Simulation summary

Crystal	Symmetry	Method	Remark	Total magnetic moment per formula unit [μB]
Br1 Cl3 Se4 V4	#8	rVV10	another spin order may be lower	8.00
Ca7 Se16 Sn4 Ti1	#12	HSEsol	the magnetic order is undecided	0.00
Nb1 Ru1 Se4	#12	r2SCAN+rVV10	-	0.00
Pr5 Si3	#140	r2SCAN meta-GGA	4f moments left out	0.95
F4 Na1 Sb1	#14	r2SCAN+rVV10	-	0.00
HfSnO4	Cmmm	r2SCAN+rVV10	-	0.00
norbergite-type Al3BO6	-	BEEF-vdW	-	0.00
C1 O2 Ti2	#65	r2SCAN+rVV10	-	0.00
Ag8 B8 C31 N32 Os1	#1	r2SCAN meta-GGA	-	0.00
Bi1 Co7 O12	#204	PBE+U	another spin order may be lower	2.0
Cl6 Ti1 V2	#34	r2SCAN+U+rVV10	the magnetic order is undecided	4.00
B3 BeTe	-	HSE06 hybrid DFT	-	0.00
Ag3 F10 Rb4	#139	r2SCAN meta-GGA	-	0.67
SbOF	P41	r2SCAN meta-GGA	-	0.00
Ni1 O3 Rb3	#63	r2SCAN+U	-	0.00
Mn1 Se1	#164	LDA (VWN)	not the ground state	2.24
Ag4 Au1 Ga3 O32 S8	#2	r2SCAN meta-GGA	-	0.00
Co1 Ni1 Pt2	#8	optB88-vdW	another spin order may be lower	3.24
ZnNiO3	R-3	r2SCAN+U	-	0.00
ZrOS	P213	r2SCAN meta-GGA	-	0.00
Au1 F6 Ni1 Rb2	#225	LAK	another spin order may be lower	1.0
Co1 O6 Si2 Sr1	#15	DFT (PBEsol)	-	0.00
SmCoGe2	Cmcm	r2SCAN meta-GGA	4f moments left out	0.00
Ca1 Mn4 O8	#8	r2SCAN meta-GGA	the magnetic order is undecided	4.00